{"compound": "Ba3Sr2Si2N6", "space_group": "C2/c", "system": "at 600 K", "method": "DFT-r2SCAN", "κ_lat [W/m-K]": 1.2, "isotopically pure lattice thermal conductivity [W/m-K]": 1.2, "phonon thermal conductivity κph in grains of size 100 nm [W/m-K]": 1.1, "phonon thermal diffusivity Dph [mm²/s]": 0.58, "CV per unit volume [MJ/(m³ K)]": 2.11, "heat-capacity-weighted anharmonic linewidth-to-frequency ratio in percent": 3.9}
{"compound": "Ni4Pr3Ge4", "space_group": "Immm", "method": "DFT-r2SCAN", "mean Bader charge on praseodymium atoms [e]": 1.54, "mean Bader charge on nickel atoms [e]": -0.60, "mean Bader charge on germanium atoms [e]": -0.56}
{"compound": "(11-21)-oriented CrNbSi surface", "space_group": "P-62m", "method": "the study of adsorption in HSE06+D4 (starting from r2SCAN's structures)", "adsorption energy of hydrogen from HSE06 with the D4 dispersion correction [eV]": -0.91, "adsorption energy of sulfur from HSE06 with the D4 dispersion correction [eV]": -2.63, "E_ads(H) − E_ads(S) (HSE06+D4) [eV]": 1.73}
{"compound": "MnFeNi2", "space_group": "P4/mmm", "system": "Al substituting for Ni, 1 in 16", "method": "DFT-PBEsol", "D(E) averaged from about 0.4 eV below to about 0.4 eV above EF [states/eV per atom]": 1.026, "M_tot per cell [μB]": 0.000, "highest spin moment of any atom [μB]": 2.757}